First-principles data

## BiSb3S6 [Cm], under 0.5 GPa pressure
rVV10 results
remark: doubtful
distance from Bi to its farthest first-shell neighbor: 2.924 angstrom

## Bi-IV, ε_[001] = +1.5%, uniaxial
GGA-PBEsol results
distance from Bi to its farthest first-shell neighbor: 3.683 angstrom
avg. transverse strain εT: -0.565 %